Computed values

We ran r2SCAN with HSE06 band edges on a cobalt atom occupying a copper lattice site (Co_Cu) in orthorhombic La₃CuO₂S₃ in Pnma, No. 62 (in the growth that favours it most) (remark: further charges may be stable) and found that its ΔEf(q = +1) with the Fermi energy at the VBM is -0.62 eV, its ΔEf(q = 0) with the Fermi energy at the VBM is 0.43 eV, its ΔEf(q = -1) with the Fermi energy at the VBM is 2.35 eV and its ΔEf(q = -2) with the Fermi energy at the VBM is 4.87 eV.

When tetragonal TmNi₂B₂C in I4/mmm, No. 139 is calculated with PBE+D3, the volume per atom is 10.4 Å³ per atom.

We ran r2SCAN+rVV10 on trigonal Ti₂O(01-11) on a trigonal SrMg₂N₂(10-11) substrate (remark: this method failed a lab check: work of separation) and found that its ideal work of separation (W_sep) is 1.00 J m⁻².

When monoclinic TiPd₈Cu₂ in C2/m, No. 12 is calculated with r²SCAN, the ε1 at 633 nm is -16 and the absorptive part ε2 of the complex permittivity for 633 nm light is 28.

We ran PBEsol+DMFT at 600 K with U = 6.1 eV, J = 0 eV and a fixed double counting on tetragonal Ca₂TiVN₄ in P4mm, No. 99 (u: 6.1, j: 0.0, double counting: fixed, bands: pbesol, kelvin: 600) and found that its DMFT magnetic-ion character of the band-edge states (lesser of the two edge values, 0 if there is no gap or a broad band defines it) is 0.00 %.

When trigonal Mg₆Rh₂Pt in P-3m1, No. 164 is calculated with r²SCAN, the calculated band-gap energy is 0.00 eV.

When trigonal TlPbMn₂Cl₈ in P-3, No. 147 is calculated with r2SCAN+U+rVV10, the saturation magnetization is 0.32 T.

We ran r2SCAN with spin–orbit coupling on electrons in Ag2TeF6 in P42/mnm and found that its highest power factor normalised by the relaxation time at room temperature is 20 ×10¹⁰ W/(m K² s), its highest power factor normalised by the relaxation time at 600 K is 31 ×10¹⁰ W/(m K² s) and its highest power factor normalised by the relaxation time at 900 K is 34 ×10¹⁰ W/(m K² s).